Calculated properties

[r2SCAN] hexagonal ZrP (P63/mmc): volume of the conventional unit cell (8 atoms) = 149.7 Å³, volume per atom = 18.72 Å³
[PBE] monoclinic ordered Zr0.25Hf0.75O2 (P2/m): unit-cell volume (12 atoms) = 154.9 Å³
[PET-MAD-S 1.6 (machine-learned potential)] CsCl-type LiPb: unit cell volume = 44.56 Å³, number of atoms in the cell = 2
[r2SCAN] tetragonal C2Co4CuFeSc2 (I4/mmm) (remark: doubtful: the cells may be in different spin or electronic states, so their differences needn't come from the stated change): unit cell volume (Z = 2) = 220.7 Å³
[r2SCAN+rVV10] trigonal Fr2O3Po (P-3): volume of the conventional unit cell = 330.4 Å³, number of atoms in the cell = 12
[r2SCAN+rVV10] monoclinic Be2CdS5Zn2 (P2_1): unit cell volume (Z = 2) = 361.8 Å³, volume per atom = 18.09 Å³
[r2SCAN] orthorhombic CdMg2O5Zn2 (Imm2): unit cell volume = 252.0 Å³, number of formula units Z = 2
[EAM (force field)] tetragonal AuCuPt4 (P4/mmm): cell volume V = 88.21 Å³, number of atoms in the cell = 6
[PBEsol] MgZn3O4 (Pm-3m): cell volume (8 atoms) = 76.95 Å³, volume per atom = 9.619 Å³
[r2SCAN] rhombohedral BaO8Rb2W2 (R-3m): cell volume V (hexagonal axes) = 717.2 Å³, number of formula units Z = 3
[r2SCAN] monoclinic In3SrZn2 (C2/m): volume of the conventional unit cell (24 atoms) = 585.4 Å³
[r2SCAN] tetragonal AgCrTi2 (P4/mmm): conventional cell volume = 61.76 Å³, number of atoms in the cell = 4
[PBEsol] orthorhombic AlN3Y2 (Immm): volume of the conventional unit cell = 150.5 Å³, number of atoms in the cell = 12, volume per atom = 12.54 Å³
[r2SCAN] Sr3RhGa3 (C2/m): cell volume V (Z = 4) = 756.0 Å³
[r2SCAN] orthorhombic As4CaRu4Sr (Cmmm): volume of the unit cell = 378.6 Å³, number of formula units Z = 2
[PET-OMAD-S (machine-learned potential)] rhombohedral Hf2W3 (R-3m): conventional cell volume (hexagonal axes) = 259.7 Å³, number of formula units Z = 3
[r2SCAN] monoclinic Be2PtSe3 (Cc): volume of the unit cell (Z = 4) = 445.9 Å³
[PBEsol] Mg3NCl2I (Pm): unit cell volume = 162.8 Å³, number of formula units Z = 1
[MACE-MPA-0 (machine-learned potential)] Pt2Sn3 (R-3c): volume of the conventional unit cell (hexagonal axes) = 706.9 Å³, number of atoms in the cell = 30
[vdW-DF-cx] orthorhombic Ca2S2Se2Sn (Pbam): cell volume = 335.9 Å³, number of atoms in the cell = 14, volume per atom = 24.00 Å³
[r2SCAN] cubic CrFeGeRh (F-43m): unit-cell volume (16 atoms) = 202.2 Å³, volume per atom = 12.64 Å³
[r2SCAN] orthorhombic CdLi6Tl5 (Immm): cell volume (24 atoms) = 479.0 Å³, volume per atom = 19.96 Å³
[PBEsol] rhombohedral C2TiW (R-3m): volume of the conventional unit cell (hexagonal axes) = 120.3 Å³, number of atoms in the cell = 12
[r2SCAN] orthorhombic Co3Sn2 (Pnma): conventional cell volume = 306.2 Å³, number of atoms in the cell = 20
[r2SCAN] tetragonal CuMnZr4 (I422): unit cell volume = 235.7 Å³, number of formula units Z = 2
[LAK] alpha-FeLiO4P: unit cell volume (28 atoms) = 294.0 Å³, volume per atom = 10.50 Å³
[r2SCAN] rhombohedral CuNi2RhSc4 (R-3m): conventional cell volume (hexagonal axes, Z = 3) = 389.0 Å³, volume per atom = 16.21 Å³
[PET-OMAD-S (machine-learned potential)] Li6InAuS4 (R-3): volume of the conventional unit cell (hexagonal axes) = 645.2 Å³, number of formula units Z = 3
[r2SCAN+rVV10] H2Si2O3 (P6mm): unit cell volume = 110.1 Å³, number of formula units Z = 1
[r2SCAN] B6TeO12 (R-3): unit cell volume (hexagonal axes) = 687.4 Å³, number of formula units Z = 3, volume per atom = 12.06 Å³
[r2SCAN] rhombohedral Ge3Pt2Rh (R-3c): unit cell volume (hexagonal axes, 36 atoms) = 600.5 Å³
[PBEsol] monoclinic Hf3O2Zn2Zr3 (Cm): volume of the unit cell = 323.4 Å³, number of atoms in the cell = 20, volume per atom = 16.17 Å³